Formula; Space group; Method; Remark; Absolute RPA energy difference between the ferromagnetic state and the lowest-energy competing magnetic order [meV per magnetic atom]
MgCrV(PO4)2F2; P-1, no. 2; derived from the RPA on the spins' coupling (on r2SCAN+U's orbitals); too small to rank the orders; 0.7